DFT results

When Na2CaGeCl6 (space group R3) is calculated with r²SCAN+rVV10, the electrons per atom (filled shells, Ge 4s) is 2.0, the band centre from the valence band top (filled shells, Ge 4s) is -5.38 eV, the electrons per atom (filled shells, Ge 4p) is 1.4, the electrons per atom (filled shells, Cl 3p) is 5.6 and the band centre from the valence band top (filled shells, Cl 3p) is -2.11 eV. We ran r²SCAN+rVV10 with HSE06 band edges on MoO3(100)/SrMg2As2(0001) and found that its valence offset (film less substrate) is -2.64 eV and its conduction offset (film less substrate) is -1.29 eV. When Ti4RuGe (titanium ruthenium germanide) (space group P3m1, #156) is calculated with r2SCAN meta-GGA, the net magnetic moment is 0.32 μB per atom. We ran r2SCAN meta-GGA on LaCuZnGa2 intermetallic (space group I-4m2, #119) and found that its volume is 18.9 Å³ per atom.